Compound	Symmetry	Theory	Result
Sn4Ge2Se3Te3	P2/m, monoclinic	PBEsol	unit cell volume 322.2 Å³; number of atoms in the cell 12
ZrCr2MnO8	Cm, monoclinic	SevenNet-l3i5 (machine-learned potential)	volume of the unit cell (Z = 2) 302.1 Å³; volume per atom 12.59 Å³
cobalt digermanide (CoGe2)	Fm-3m, cubic	r2SCAN+rVV10	cell volume V 173.6 Å³; number of atoms in the cell 12
YZrONS	P-3m1, trigonal	r2SCAN	cell volume (10 atoms) 154.7 Å³
GeS	R3m	PBE	unit cell volume (hexagonal axes) 126.4 Å³; number of atoms in the cell 6
MgAg5	P-62m	OFR2	unit cell volume 101.5 Å³; number of formula units Z 1
La4Zn2O	I4/mmm, tetragonal	r2SCAN	cell volume V (Z = 2) 377.4 Å³; volume per atom 26.96 Å³
Co7Ag	Fm-3m, cubic	EAM (force field)	unit cell volume 386.2 Å³; number of atoms in the cell 32; volume per atom 12.07 Å³
BiNiTe	Pmn21, orthorhombic	PBEsol	unit cell volume 135.6 Å³; number of atoms in the cell 6; volume per atom 22.60 Å³
Cu2InAlSe4	P-3m1, trigonal	PBE	conventional cell volume 200.0 Å³; number of atoms in the cell 8
Sr2PtPd3	R-3m, rhombohedral	PBEsol	conventional cell volume (hexagonal axes, 18 atoms) 351.5 Å³
CaZn	Cmcm, orthorhombic	BEEF-vdW	cell volume V (8 atoms) 218.9 Å³; volume per atom 27.36 Å³
Ag2MnCl5	P1, triclinic	HSE06	conventional cell volume 229.4 Å³; number of atoms in the cell 8; volume per atom 28.68 Å³
LaNi3Zn2	P6/mmm, hexagonal	SevenNet-0 (machine-learned potential)	volume of the unit cell 93.40 Å³; number of atoms in the cell 6; volume per atom 15.57 Å³
CsGaCl3	P-1, triclinic	SevenNet-l3i5 (machine-learned potential)	cell volume 384.6 Å³; number of atoms in the cell 10; volume per atom 38.46 Å³
Cu2B2O5	P-1, triclinic	r2SCAN	unit-cell volume 177.1 Å³; number of atoms in the cell 18; volume per atom 9.840 Å³
NbWB	Cmcm	HSE06	unit cell volume 153.3 Å³; number of formula units Z 4; volume per atom 12.78 Å³
ZrWC	Pm	PBEsol	cell volume V 156.8 Å³; number of atoms in the cell 12; volume per atom 13.06 Å³
B4SbN3	P-43m, cubic	GFN1-xTB (tight binding)	unit-cell volume 69.51 Å³; number of atoms in the cell 8
potassium tetrafluoroaluminate (KAlF4)	I41/a, tetragonal	PBE	unit cell volume 396.7 Å³; number of atoms in the cell 24
La10ThCoNiSb11	P1	r2SCAN	conventional cell volume (24 atoms) 778.8 Å³
Hf2ZrCuN	P4/mmm, tetragonal	r2SCAN	volume of the unit cell (5 atoms) 83.39 Å³
CsTlCl3	Pm-3m	PBEsol	unit cell volume 164.6 Å³; number of formula units Z 1; volume per atom 32.93 Å³
CuAlSeS	P-4, tetragonal	PBEsol	cell volume (Z = 4) 314.3 Å³; volume per atom 19.64 Å³